First-principles data

Calculations on Pt$_4$Sb$_3$SnSr$_2$ (P$\bar{4}$m2) with r²SCAN yield a ⟨q$_{Bader}$⟩(Sr) of 1.45 e, a ⟨q$_{Bader}$⟩(Pt) of -1.10 e, a ⟨q$_{Bader}$⟩(Sn) of 0.55 e and a ⟨q$_{Bader}$⟩(Sb) of 0.32 e. Calculations on Au$_2$GaHf$_2$In (R3m) (1:1 superlattice) with SCAN yield a formation energy from the elements of -0.73 eV/atom. Calculations on Mn$_5$O$_{12}$Si (Cmmm) with r²SCAN yield a modulus of elasticity in shear of 134 GPa and a Young's modulus of 345 GPa. With r²SCAN, we obtain for Co$_4$Nb$_5$P$_4$ (I4/m) an average volume of niobium atoms by Bader partitioning of 13.8 Å^3, an average volume of cobalt atoms by Bader partitioning of 10.4 Å^3 and an average volume of phosphorus atoms by Bader partitioning of 15.3 Å^3. With r²SCAN, we obtain for Cu$_2$FeNi (R3m) an electric field gradient V$_{zz}$ at Fe of 3.83 ×10²¹ V/m², an asymmetry parameter of the electric field gradient at Fe of 0.00, an electric field gradient V$_{zz}$ at Ni of -1.00 ×10²¹ V/m², an asymmetry parameter of the electric field gradient at Ni of 0.00, a magnitude of C$_Q$(Ni) of 3.91 MHz and a highest Ni NQR frequency of 1.95 MHz. With r2SCAN+rVV10, we obtain for amorphous germanium-tellurium-selenium (15 at.% Ge, 78 at.% Te and 7 at.% Se) (remark: a learned potential made the glass; this method failed its lab check; its conductivities tend to be low) an Allen–Feldman thermal conductivity κ$_{AF}$ at T = 100 K of 0.122 W/m·K, an Allen–Feldman thermal conductivity κ$_{AF}$ at T = 150 K of 0.126 W/m·K, an Allen–Feldman thermal conductivity κ$_{AF}$ at T = 200 K of 0.128 W/m·K, an Allen–Feldman thermal conductivity κ$_{AF}$ at T = 250 K of 0.128 W/m·K, an Allen–Feldman thermal conductivity κ$_{AF}$ at T = 400 K of 0.129 W/m·K and an Allen–Feldman thermal conductivity κ$_{AF}$ at T = 500 K of 0.129 W/m·K. With r²SCAN, we obtain for Tb$_{2}$NiAs$_{2}$ (P6$_{3}$/mmc, No. 194) a volume-normalised absorption cross-section of a small spherical particle in water over 400–700 nm of 14 μm²/μm³ and a volume-normalised absorption cross-section of a small spherical particle in water over 700–1350 nm of 5.4 μm²/μm³. Calculations on Fr$_3$S$_3$Sc (C2/m) with r2SCAN+rVV10 yield a formation energy from the elements of -1.67 eV/atom. Calculations on LiMnVO4 (Cmcm) (at 300 K) with r2SCAN+U yield a cutoff frequency for 50% of the phonon heat transport in 100 nm grains of 97 1/cm and a cutoff frequency for 90% of the phonon heat transport in 100 nm grains of 200 1/cm. With HSE06, we obtain for BaNiTeO6 (P312) a calculated lowest direct bandgap of 3.17 eV. Calculations on ScNb4Cu (P4/mmm) with r²SCAN yield an electronic DOS in a window of about ±0.2 eV centered on the Fermi energy of 0.979 states/eV per atom, a free-carrier plasma energy averaged over all directions of 5.100 eV, an intraband plasma energy for polarisation parallel to the basal plane of 5.830 eV, a Drude plasma energy ħω_p along the c axis of 3.171 eV, a (ρλ)_avg over directions of 9.173 10⁻¹⁶ Ω m² and a resistivity–mean free path product in the basal plane of 7.134 10⁻¹⁶ Ω m². With MACE-MPA-0 (machine-learned potential), we obtain for AsGeMgSb (C2) (C2 ordered phase, 67% dissimilar pairs) an energy per atom referenced to the I212121 atomic arrangement of 0.000 meV atom⁻¹. Calculations on Mg$_6$Si$_2$Sr (P4/mmm) with r²SCAN (remark: metallic, and in good metals electrons carry most of the heat) yield a Pugh's ratio B/G of 1.38, a longitudinal wave speed c$_L$ of 6.30 km s⁻¹, a v$_t$ of 3.82 km s⁻¹, a Debye velocity of 4.22 km s⁻¹, a θ$_{Debye}$ of 445 K and an amorphous limit of the lattice thermal conductivity of 0.97 W/m·K. Calculations on NaO$_4$V$_2$ (C2/c) with LAK yield a total magnetic moment per atom of 0.43 μ_B/atom. With r²SCAN, we obtain for BaCa$_2$In$_4$Sr (R$\bar{3}$m) an unscreened Drude ħω_p of 4.45 eV, a lowest plasmon energy of 9.92 eV, a plasmonic quality factor −ε$_1$/ε$_2$ at 633 nm of 0.75, a solar-weighted absorptance of an optically thick sample of 34 %, a light transmittance τ$_v$ of a 10 nm layer of 35 % and a spectral extent of optical hyperbolicity of 0.00 eV. With r²SCAN, we obtain for Co$_4$ScTa (F$\bar{4}$3m) a Sc 3d PDOS at E$_F$ (states/eV/Sc atom) of 0.31, a Ta 5d PDOS at E$_F$ (states/eV/Ta atom) of 0.77 and a Co 3d PDOS at E$_F$ (states/eV/Co atom) of 0.49.